[r2SCAN meta-GGA] Mg2Au9 in #12: average Bader volume of Mg = 5.5 Å^3, average Bader volume of Au = 20.0 Å^3
[r2SCAN+rVV10 with HSE06 band edges] tetragonal copper indium sulfide (110) with a cubic lead selenide (110) overlayer: Ev(PbSe) - Ev(CuInS2) = 0.168 eV, Ec(PbSe) - Ec(CuInS2) = -0.709 eV
[r2SCAN+rVV10] Ge2Sb2Se5 in #164: hole eff. mass (ab plane) = 0.18 m₀, c-axis hole mass mh,c = 0.35 m₀
[r2SCAN meta-GGA] BaPtAl4Si2 in #123: density = 5.35 g/cc, E_compound − E_competing phases = -34 meV per atom, cohesive energy Ec = 4.55 eV atom⁻¹, total density of states (TDOS) at EF = 0.20 per eV per atom
[r2SCAN meta-GGA] Mg2CrGa3 in #63: G-modulus = 42.1 GPa, Young's modulus = 105 GPa, Poisson's ratio ν = 0.25, density = 4.98 g/cc, modulus of hydrostatic compression = 69.2 GPa, universal anisotropy index (5G_V/GR + KV/KR − 6) = 0.90
[r2SCAN+rVV10] K2BaI4 in #12: average Bader volume of K = 23.4 Å^3, average Bader volume of Ba = 29.7 Å^3, average Bader volume of I = 61.1 Å^3
[r2SCAN meta-GGA] La2ReO5 in I4/m: density of states effective mass for electrons = 6.3 m₀, CB effective density of states at 300 K = 3.9e+20 cm^-3, ΔE to next CB = 0.25 eV, hole effective mass = 3.9 m₀, density of states effective mass of holes = 15 m₀, valence band effective density of states Nv at 300 K = 1.4e+21 cm^-3
[r2SCAN+D4] KInO2 in #194, under biaxial strain of +2% in the (11-20) plane: static dielectric constant κ = 10.1
[r2SCAN meta-GGA] ScHf5Pd16Si7 (001) in #123: surface formation energy = 1.83 J/m²
[r2SCAN+rVV10] CdIn4Sb4S (10-11) in #160, terminated by a half layer of Sb over In and S and, on the other side, terminated by a half layer of Sb over In and Sb: surface energy averaged over both terminations = 0.66 J/m², directionally averaged mean tensile surface stress f = 0.6 N/m
[r2SCAN meta-GGA] Sr2AgIn8 in #123: ε2 at 3 eV excluding the intraband (Drude) term = 6.2, ε2 at 5 eV excluding the intraband (Drude) term = 3.9
[r2SCAN+rVV10] Ba2NiZrS5 in #36: net magnetization = 0.00 Bohr magnetons per atom
[r2SCAN meta-GGA] Y3ScRu4 in #123 (remark: metallic, and in good metals electrons carry most of the heat): Pugh's ratio B/G = 2.48, longitudinal acoustic velocity = 4.91 km s⁻¹, shear-wave speed cs = 2.51 km s⁻¹, average elastic wave velocity vm = 2.82 km s⁻¹, Debye temperature (ΘD) = 316 K, minimum lattice thermal conductivity = 0.79 W/(m K)
[r2SCAN meta-GGA] Cs3B6H12S4Br in #186: cell volume per atom = 16.0 Å3/atom
[r2SCAN meta-GGA] Hf2TiIr3 in #71: B0 = 223 GPa
[r2SCAN+rVV10] Sr2BiGaS5 in #36: band gap pressure coefficient = -24.0 meV/GPa, theoretical slope of Eg versus the natural logarithm of volume = 1.22 eV, theoretical slope of the minimum direct gap vs. ln(V/V0) = 0.53 eV, modulus of hydrostatic compression = 50.8 GPa
[HSE06 hybrid DFT] Cu5Sn in #155: lowest optical phonon frequency at Γ (imaginary shown as negative) = 83.74 cm-1
[r2SCAN with HSE06 band edges] CaSc2TiO6 in #146, Zr incorporated on the Sc sublattice, Wyckoff position 3a at (0, 0, 0.22), chemical potentials most favourable to the defect (remark: further charges may be stable): energy of formation for net charge +1 with the electron chemical potential at the VBM = -4.20 eV, energy of formation for net charge 0 with the electron chemical potential at the VBM = -0.07 eV
[HSE06 hybrid DFT] TiNbW2N4 in #38, F incorporated on the N sublattice (next to 2 Nb, 1 Ti and 3 W), on 1 of 12 sublattice sites: electronic DOS in a window of about ±0.4 eV centered on the Fermi energy = 0.192 states/eV per atom
[r2SCAN meta-GGA] Sr2MgAg7 in #115: g(EF) = 0.45 per eV per atom
[r2SCAN meta-GGA] Na3NbO4 in #13: density of states effective mass for electrons = 6.9 m₀, CB effective density of states at 300 K = 4.5e+20 cm^-3, ΔE to next CB = 0.00 eV, hole effective mass = 4.6 m₀, density of states effective mass of holes = 9.1 m₀, valence band effective density of states Nv at 300 K = 6.9e+20 cm^-3
[r2SCAN meta-GGA] La3Pt2Cu2Si4 in #71: average Bader volume of La = 21.8 Å^3, average Bader volume of Pt = 21.6 Å^3, average Bader volume of Cu = 18.3 Å^3, average Bader volume of Si = 18.5 Å^3
[r2SCAN+rVV10] Rb2CdPuSe4 in #10: convex hull distance ΔE_hull = 49 meV per atom, cohesive energy Ec = 3.53 eV atom⁻¹, density = 5.87 g/cc, ΔHf (incl. SOC) = -1.351 eV atom⁻¹
[r2SCAN meta-GGA] CaZrGeO5 in #2: frequency-pressure slope of the highest phonon mode = 4.9 cm-1/GPa, γi of the highest-frequency mode = 0.59, minimum phonon Gruneisen parameter with a low-frequency cutoff of 50 cm-1 = -0.72, volumetric elastic modulus = 104 GPa
[r2SCAN meta-GGA] Mg4Ag5Ga2 in C2/m: 4d-projected local density of states at the Fermi level per eV per silver atom = 0.037, 4s-projected local density of states at the Fermi level per eV per gallium atom = 0.084, 4p-projected local density of states at the Fermi level per eV per gallium atom = 0.47
[r2SCAN meta-GGA] Al(IO3)3 in #173: convex hull distance ΔE_hull = 0.0 meV per atom, cohesive energy Ec = 3.40 eV atom⁻¹, density = 4.95 g/cc, ΔHf (incl. SOC) = -0.849 eV atom⁻¹
[r2SCAN meta-GGA] Ti6SnO in #176 (remark: the crystal is unstable): energy liberated by reaction with solid Al = 1.40 eV per Al atom
[r2SCAN meta-GGA] Ti5Pt3O in #193: colour parameter L* = 77, redness (a*) = 6, CIELAB b* = 0.00, chroma in the CIE L*a*b* colour space = 6
[r2SCAN meta-GGA] Cs2ZnZrSe4 in #70: B0 = 14 GPa
[r2SCAN meta-GGA] Ca4CdO5 in I4/m: average Bader volume of Ca = 11.4 Å^3, average Bader volume of Cd = 15.2 Å^3, average Bader volume of O = 15.0 Å^3
[GGA-PBEsol] HgSb2 in #98 (remark: without LO-TO splitting): maximum zone-center phonon frequency (no LO-TO splitting) = 165 cm-1
[DD-RSH-CAM] Li2Pt(IO3)6 in #143, vacant O site, crystallographic site 3d, (x, y, z) = (0.22, 0.12, 0.22): transition level ε(0/+2) measured from the VBM = 2.27 eV, transition level ε(0/+2) measured down from the CBM = 2.64 eV